Calculated properties

Compound  Symmetry  Theory  Remark  Result  experiment
Na2OsF7  C2/m  r²SCAN  -  mass per unit volume 3.83 g/cc; formation energy with respect to competing phases 106 meV atom⁻¹; E_coh 4.01 eV atom⁻¹  -
Fe3Ir2Ni5  P3m1  GGA-PBEsol  -  mass per unit volume 12.12 g/cc; average nearest-neighbor distance 2.475 Å; lattice parameter a 2.575 Å; c-axis lattice parameter 20.17 Å; mean bond length between the Ir site and its 12 nearest neighbours 2.573 Å  -
Rb2PbO3  Pnma  r²SCAN  -  mass per unit volume 5.79 g/cc; formation energy with respect to competing phases -44 meV atom⁻¹; E_coh 3.49 eV atom⁻¹  density = 5.69 g/cm³ (directly measured, not X-ray density)
Mo3IrRhAl3  P3m1  r²SCAN  -  mass per unit volume 8.816 g/cc; average nearest-neighbor distance 2.550 Å; lattice parameter a 4.266 Å; c-axis lattice parameter 7.934 Å; mean bond length between the Rh site and its 8 nearest neighbours 2.600 Å  -
ZrNb4Si2Sb  I4/mcm  r²SCAN  -  mass per unit volume 7.53 g/cc; formation energy with respect to competing phases 76 meV atom⁻¹; E_coh 6.05 eV atom⁻¹; density of states at the Fermi level 0.46 per eV per atom  -
amorphous Ta-Zr-O (cation ratio Ta:Zr = 71:29)  -  r2SCAN+rVV10  a learned potential made the glass  dens. 7.08 g/cc  -
Ca2SF2  P-3m1  r²SCAN  -  mass per unit volume 2.89 g/cc; formation energy with respect to competing phases 35 meV atom⁻¹; E_coh 5.27 eV atom⁻¹  -
MgCuAs  P4/nmm  r²SCAN  -  mass per unit volume 5.50 g/cc; formation energy with respect to competing phases 22 meV atom⁻¹; E_coh 3.25 eV atom⁻¹  -